First-principles data

When As1 P1 Se3 in P21/c is calculated with r2SCAN+rVV10, the ΔEf is -0.10 eV/atom. When B2 O7 Si2 in P1 is calculated with r2SCAN, of the electrons alone, at long wavelengths, the n_max − n_min is 0.095 and the refractive index is 1.524. We ran HSE06@PBE on ordered Ga0.5Al1.5BP3 in Cm ((100)-plane biaxial strain: -4.5%) and found that its computed bandgap is 1.15 eV. We ran PBEsol on SrCu2P2 in I4/mmm (on the lattice of SrCu2As2) and found that its computed bandgap is 0.00 eV. When In1 Sr1 Tl2 in P4/mmm is calculated with r2SCAN, the computed bandgap is 0.00 eV. When Cl3 Cs2 I3 Th1 in R3 is calculated with r2SCAN, the computed bandgap is 3.98 eV. We ran PBE on Mo1 Ni7 in Fm-3m and found that its mass per unit volume is 9.18 g/cm3, its decomposition energy ΔEd (compound minus competing phases) is 87 meV/atom, its cohesive energy per atom is 4.92 eV/atom and its DOS(EF) is 1.26 per eV per atom. We ran the learned potential PET-MAD (on structures that it relaxed and DFT didn't) on ordered Mg0.75Zn0.25O in I4/mmm (ion: H, by: interstitial) and found that its migration energy of interstitial hydrogen from a machine-learned potential is 0.45 eV and its energy barrier for interstitial hydrogen migration in three dimensions from a machine-learned interatomic potential is 0.60 eV. When a (100) slab of ordered In0.2Ga0.8As in Imm2 (slab thickness = 4.1 Å) is calculated with WC, the E_vac − E_VBM is 5.18 eV. When Zn-doped Al24Ga12N36 is calculated with HSE06 with charge correction, and PBE+U band edges corrected to HSE06, the defect level (VBM = 0) is 0.7935 eV. When Ga2 Pt2 Y1 in I4/mmm is calculated with PBE, the ΔEf is -0.91 eV/atom. We ran PBEsol on Ta1 W1 in Pm-3m and found that its isochoric thermal pressure coefficient γV at 300 K calculated with PBEsol is 4.20 MPa/K and its magnitude of the PBEsol mean coefficient of linear thermal expansion αL at 300 K is 5.4 ppm/K. We ran PBEsol on B1 In1 N1 Sb1 in R3m and found that its bulk modulus B is 96 GPa. When As2 La1 Na1 in P21/m is calculated with HSE06, the mass per unit volume is 5.28 g/cm3 and the decomposition energy ΔEd (compound minus competing phases) is 116 meV/atom. We ran vdW-DF3-opt2 on SnGeO2 in P21 and found that its computed bandgap is 1.72 eV. We ran PET-MAD-S 1.6 (machine-learned potential) on C2 Ta3 V1 in P3m1 and found that its bulk modulus B is 231 GPa.